{"formula": "Au1 F5 Pd1", "sg": "#2", "xc": "HSE06", "high-frequency dielectric constant": 3.45, "refractive index n": 1.86, "birefringence magnitude": 0.329, "normal-incidence reflectivity from ε_∞": 0.090, "electronic polarizability [Å³ per formula unit]": 11.3}
{"formula": "Li6O(PO4)Cl", "sg": "F-43m", "xc": "HSE06", "high-frequency dielectric constant": 2.55, "refractive index n": 1.60, "birefringence magnitude": 0.000, "normal-incidence reflectivity from ε_∞": 0.053, "electronic polarizability [Å³ per formula unit]": 11.3}
{"formula": "Ba5 Cl2 O9 Ta2", "sg": "#194", "xc": "r2SCAN", "remark": "has imaginary modes", "high-frequency dielectric constant": 3.24, "refractive index n": 1.80, "birefringence magnitude": 0.057, "normal-incidence reflectivity from ε_∞": 0.081, "electronic polarizability [Å³ per formula unit]": 39.2, "ω_LO,max [1/cm]": 823}
{"formula": "As1 S3 Y1", "sg": "#40", "xc": "HSE06", "high-frequency dielectric constant": 5.47, "refractive index n": 2.34, "birefringence magnitude": 0.047, "normal-incidence reflectivity from ε_∞": 0.161, "electronic polarizability [Å³ per formula unit]": 19.2}
{"formula": "half-Heusler ZrCoBi", "xc": "r2SCAN", "high-frequency dielectric constant": 18.6, "ionic dielectric constant": 9.57, "refractive index n": 4.32, "birefringence magnitude": 0.000, "normal-incidence reflectivity from ε_∞": 0.389, "electronic polarizability [Å³ per formula unit]": 12.1}
{"formula": "Hf3N4", "sg": "C2/m", "xc": "r2SCAN", "high-frequency dielectric constant": 8.54, "ionic dielectric constant": 34.3, "refractive index n": 2.92, "birefringence magnitude": 0.280, "normal-incidence reflectivity from ε_∞": 0.240, "electronic polarizability [Å³ per formula unit]": 15.7}
{"formula": "Ba3Pt2ZrO9", "sg": "P63/mmc", "xc": "HSE06", "high-frequency dielectric constant": 4.79, "refractive index n": 2.19, "birefringence magnitude": 0.170, "normal-incidence reflectivity from ε_∞": 0.139, "electronic polarizability [Å³ per formula unit]": 28.6}
{"formula": "Ga1 In3 O6", "sg": "#206", "xc": "r2SCAN", "high-frequency dielectric constant": 4.28, "ionic dielectric constant": 6.92, "refractive index n": 2.07, "birefringence magnitude": 0.000, "normal-incidence reflectivity from ε_∞": 0.121, "electronic polarizability [Å³ per formula unit]": 15.3}
{"formula": "Cr2 H6 In3 K1 O14", "sg": "#166", "xc": "r2SCAN", "high-frequency dielectric constant": 3.13, "ionic dielectric constant": 4.32, "refractive index n": 1.77, "birefringence magnitude": 0.023, "normal-incidence reflectivity from ε_∞": 0.077, "electronic polarizability [Å³ per formula unit]": 31.0}
{"formula": "Bi1 S2", "sg": "#12", "xc": "r2SCAN and r2SCAN+rVV10", "high-frequency dielectric constant": 12.0, "ionic dielectric constant": 40.9, "refractive index n": 3.46, "birefringence magnitude": 0.604, "normal-incidence reflectivity from ε_∞": 0.304, "electronic polarizability [Å³ per formula unit]": 13.5}
{"formula": "Al12 O19 Sr1", "sg": "#186", "xc": "r2SCAN", "high-frequency dielectric constant": 3.08, "ionic dielectric constant": 7.58, "refractive index n": 1.75, "birefringence magnitude": 0.005, "normal-incidence reflectivity from ε_∞": 0.075, "electronic polarizability [Å³ per formula unit]": 28.9, "measured": "Al12 O19 Sr1 (P63/mmc): refractive index 1.694 (at 589 nm, along c)"}
{"formula": "Cu1 Mg1 O8 Se2", "sg": "#14", "xc": "r2SCAN and HSE06", "high-frequency dielectric constant": 2.97, "ionic dielectric constant": 3.66, "refractive index n": 1.72, "birefringence magnitude": 0.069, "normal-incidence reflectivity from ε_∞": 0.071, "electronic polarizability [Å³ per formula unit]": 14.3}
{"formula": "Ca2 Fe1 O6 Sb1", "sg": "#14", "xc": "r2SCAN+U and HSE06", "high-frequency dielectric constant": 4.21, "ionic dielectric constant": 14.9, "refractive index n": 2.05, "birefringence magnitude": 0.017, "normal-incidence reflectivity from ε_∞": 0.119, "electronic polarizability [Å³ per formula unit]": 14.4}
{"formula": "BaCuSF", "sg": "P4/nmm", "xc": "r2SCAN", "high-frequency dielectric constant": 5.07, "ionic dielectric constant": 8.37, "refractive index n": 2.25, "birefringence magnitude": 0.340, "normal-incidence reflectivity from ε_∞": 0.148, "electronic polarizability [Å³ per formula unit]": 10.4}
{"formula": "F4 O1 W1", "sg": "#79", "xc": "HSE06", "high-frequency dielectric constant": 2.59, "refractive index n": 1.61, "birefringence magnitude": 0.189, "normal-incidence reflectivity from ε_∞": 0.054, "electronic polarizability [Å³ per formula unit]": 6.52}
{"formula": "In1 Te3 Y1 Zn1", "sg": "#62", "xc": "HSE06", "high-frequency dielectric constant": 9.66, "refractive index n": 3.11, "birefringence magnitude": 0.100, "normal-incidence reflectivity from ε_∞": 0.263, "electronic polarizability [Å³ per formula unit]": 32.8}